DFT results

Compound	Space group	Theory	Remark	Result
Ag3Ni2F7	Immm, orthorhombic	r²SCAN+U	-	unit cell volume (Z = 2) 306.5 Å³
TaVBe4	P-6m2	DFT-r2SCAN	-	unit cell volume (12 atoms) 127.4 Å³
W2MoSi6	Fmmm, orthorhombic	DFT-PBE	-	unit cell volume 492.5 Å³; number of formula units Z 4; volume per atom 13.68 Å³
SnGeSi10	Cm, monoclinic	GFN1-xTB (tight binding)	-	unit cell volume 547.7 Å³; number of atoms in the cell 24
RbSrSb	P4/nmm, tetragonal	DFT-r2SCAN	-	unit cell volume (Z = 2) 277.1 Å³
Mg3GeN	Pm-3m	PET-MAD-S 1.6 (machine-learned potential)	-	unit cell volume (5 atoms) 76.27 Å³
BaBi	P-6m2, hexagonal	DFT-r2SCAN	-	unit cell volume 184.2 Å³; number of formula units Z 2
CaMg2P2O8	P-3	DFT-r2SCAN	-	unit cell volume (13 atoms) 174.1 Å³
Ti3VN4	Pm-3m, cubic	r²SCAN-L	-	unit cell volume 75.20 Å³; number of formula units Z 1
ordered AlAs0.75Sb0.25	Amm2, orthorhombic	DFT-PBEsol	doubtful	unit cell volume 391.3 Å³; number of atoms in the cell 16
BiMg4Al3Cr4S16	P2/m, monoclinic	DFT-HSE06	-	unit cell volume (28 atoms) 547.7 Å³
CsSr(N3)Cl2	Pm, monoclinic	r²SCAN+rVV10	-	unit cell volume 199.3 Å³; number of atoms in the cell 7
Zr3C	R-3c, rhombohedral	DFT-PBEsol	-	unit cell volume (hexagonal axes, 24 atoms) 441.7 Å³
RbNaNb2S4	P-3m1, trigonal	DFT-r2SCAN	-	unit cell volume 156.2 Å³; number of formula units Z 1
AgMg2InS4	Pmn21, orthorhombic	DFT-r2SCAN	-	unit cell volume (Z = 2) 378.6 Å³; volume per atom 23.66 Å³
YTaSbO	P4/nmm, tetragonal	DFT-HSE06	-	unit cell volume 155.9 Å³; number of formula units Z 2